First-principles data

| formula | symmetry | system | functional | result |
|---|---|---|---|---|
| La<sub>3</sub>Al<sub>2</sub>VO<sub>9</sub> | C2/m | - | r²SCAN+U | elastic stiffness constant C<sub>44</sub> 114 GPa; elastic stiffness constant C<sub>55</sub> 122 GPa; elastic stiffness constant C<sub>66</sub> 109 GPa; elastic stiffness constant C<sub>15</sub> 6.7 GPa; elastic stiffness constant C<sub>25</sub> -10.6 GPa; elastic stiffness constant C<sub>35</sub> 9.6 GPa |
| FePd12Cu3 | P4/mmm | - | r2SCAN meta-GGA | orbital-resolved DOS at E<sub>F</sub> for Fe 3d (eV⁻¹ per Fe atom) 0.74; orbital-resolved DOS at E<sub>F</sub> for Pd 4d (eV⁻¹ per Pd atom) 1.01; orbital-resolved DOS at E<sub>F</sub> for Cu 3d (eV⁻¹ per Cu atom) 0.19 |
| LiPt<sub>2</sub>CdGa<sub>2</sub> | P-3m1 | - | r2SCAN meta-GGA | 5d orbital population per Pt atom (occupied states) 9.1; Pt 5d-band center vs. E<sub>F</sub> (occupied states) -3.56 eV; 4d orbital population per Cd atom (occupied states) 9.9; Cd 4d-band center vs. E<sub>F</sub> (occupied states) -9.31 eV; 4s orbital population per Ga atom (occupied states) 1.3; Ga 4s-band center vs. E<sub>F</sub> (occupied states) -7.06 eV |
| BaGd<sub>2</sub>Se<sub>4</sub> | Pnma | calculated at 600 K | r²SCAN+rVV10 | median free path of the heat carriers 12 nm; median v<sub>g</sub> of heat-carrying phonons 1.8 km/s; median heat-carrier lifetime 6.2 ps |
| Ca2Sb2S5 | P21/c | Sb on Ca's site, site 4e at 0.11 0.22 0.31 | r²SCAN+rVV10 with HSE06 band edges | ε(+/0) − E<sub>v</sub> 1.58 eV; E<sub>c</sub> − ε(+/0) 0.56 eV; ε(0/-) − E<sub>v</sub> 1.65 eV; E<sub>c</sub> − ε(0/-) 0.49 eV; ε(-/3-) − E<sub>v</sub> 2.03 eV; E<sub>c</sub> − ε(-/3-) 0.11 eV |
| SrCa<sub>2</sub>As<sub>2</sub> | P-3m1 | valence-band holes | HSE06 with spin–orbit coupling | thermopower at 300 K for a doping level of 1e+18 cm⁻³ 497 uV/K; thermopower at 300 K for a doping level of 1e+19 cm⁻³ 302 uV/K; thermopower at 300 K for a doping level of 1e+20 cm⁻³ 128 uV/K; thermopower at 300 K for a doping level of 1e+21 cm⁻³ 42 uV/K |
| Y4In2O | P21/m | -1% biaxial strain in the (001) plane | vdW-DF2 | theoretical band gap 0.00 eV |
| NdCoAsO | P4/nmm | - | r2SCAN meta-GGA | Im ε<sub>inter</sub> at ħω = 3 eV 3.7; Im ε<sub>inter</sub> at ħω = 5 eV 7.5 |
| Sc<sub>4</sub>C<sub>2</sub>BiP | P-6m2 | - | r2SCAN meta-GGA | V<sub>zz</sub> at the P nucleus -3.73 ×10²¹ V/m²; asymmetry parameter η of the P EFG tensor 0.00 |
| BiCuTe2 | P3m1 | temperature: 600, bands: hse06, doping: 19 | r²SCAN's bands fitted to HSE06's (with spin-orbit coupling) | E<sub>g</sub> used (HSE06+SOC, < 0 for band overlap) 0.03 eV |
| V<sub>3</sub>W<sub>3</sub>Si<sub>2</sub> | R32 | - | r2SCAN meta-GGA | plasma frequency ω<sub>p</sub> 3.32 eV; root mean square (RMS) electron velocity on the Fermi surface 3.95 ×10⁵ m/s; interconnect figure of merit ρλ 18.0 ×10⁻¹⁶ Ω m²; ω<sub>p</sub>,min 3.29 eV; maximum plasma frequency 3.38 eV; electrical resistivity times electron mean free path (ρ·λ) for transport along the best axis 17.6 ×10⁻¹⁶ Ω m² |
| Na3ThF7 | No. 8 | - | r²SCAN shifted to the HSE06 gap | n(589 nm) at 21° from the a axis 1.41; refractive index along the b axis at 589 nm 1.41; refractive index at 589 nm at 14° to the c axis 1.42 |
| C<sub>5</sub>H<sub>8</sub>BF<sub>3</sub>N<sub>2</sub> | P2<sub>1</sub>/m | - | r²SCAN+rVV10 | energy above the convex hull 183 meV atom⁻¹; cohesive energy per atom 4.72 eV atom⁻¹; crystallographic density D<sub>x</sub> 1.63 g cm⁻³ |
| magnesium orthotellurate | R3 | F substituting for O, Wyckoff 9b, (x, y, z) = (0.05, 0.37, 0.28) | HSE06 hybrid DFT | ε(+/0) − E<sub>v</sub> 3.83 eV; E<sub>c</sub> − ε(+/0) 1.21 eV; ε(0/-) − E<sub>v</sub> 4.08 eV; E<sub>c</sub> − ε(0/-) 0.96 eV |
| CoSbO<sub>2</sub>Br | P2<sub>1</sub>/m | - | r²SCAN+U+rVV10 shifted to the HSE06 gap | RI (long-wavelength limit) 2.22; high-frequency relative permittivity 4.91; RI at 589 nm 2.30; birefringence in the long-wavelength limit 0.146; birefringence (λ = 589 nm) 0.169; Abbe number V<sub>d</sub> 20 |
| ZrMo2O8 | C2/c | (11-1) surface, ending in 2 O over O, from the bulk band edges | HSE06 hybrid DFT | E<sub>vac</sub> − E<sub>CBM</sub> 4.99 eV |